{"compound": "beta-pyrochlore CsOs2O6", "method": "vdW-DF2", "energy of formation [eV per atom]": -1.55}
{"compound": "Y2Pd3CuGe4", "space_group": "P-4m2, #115", "method": "r2SCAN meta-GGA", "energy of formation [eV per atom]": -0.72}